Simulation summary

crystal, space group, functional, remark, result
ScInTe3, Cmc21, rev-vdW-DF2, -, "IP of the freestanding monolayer 5.262 eV; total magnetic moment per area of an isolated single layer 0 μB per nm²; calculated monolayer Eg,dir − Eg 0.20 eV; calculated band gap shift of the free-standing single layer relative to the bulk 0.07 eV"
Fe3VSe4, P-4, r²SCAN, -, C11 73.3 GPa; C12 19.3 GPa; C13 17.1 GPa; C33 63.2 GPa; C44 14.2 GPa; C66 13.5 GPa
In3NPAs, Imm2, LDA, doubtful: it includes the strain energy of another functional's geometry, heat of formation -0.10 eV per atom
Y2MgAu4Zn3, P-4m2, r²SCAN, -, g(EF) 0.45 per eV per atom